Simulation summary

r2SCAN+rVV10 run on BiZnSr2N in P21/m finished: single-axis rms displacement u_rms (Sr, 298 K) = 0.099 Å, single-axis rms displacement u_rms (Zn, 298 K) = 0.102 Å, single-axis rms displacement u_rms (Bi, 298 K) = 0.098 Å, single-axis rms displacement u_rms (N, 298 K) = 0.106 Å
r²SCAN run on titanium niobium phosphate in R3c finished: single-axis rms displacement u_rms (Ti, 298 K) = 0.070 Å, single-axis rms displacement u_rms (Nb, 298 K) = 0.065 Å, single-axis rms displacement u_rms (P, 298 K) = 0.074 Å, single-axis rms displacement u_rms (O, 298 K) = 0.121 Å
r²SCAN run on TaCaSbO6 in P-31c finished: single-axis rms displacement u_rms (Ca, 298 K) = 0.088 Å, single-axis rms displacement u_rms (Ta, 298 K) = 0.075 Å, single-axis rms displacement u_rms (Sb, 298 K) = 0.068 Å, single-axis rms displacement u_rms (O, 298 K) = 0.085 Å
r2SCAN+rVV10 run on Cs4SiTe4 in P-43n finished: single-axis rms displacement u_rms (Cs, 298 K) = 0.186 Å, single-axis rms displacement u_rms (Si, 298 K) = 0.142 Å, single-axis rms displacement u_rms (Te, 298 K) = 0.172 Å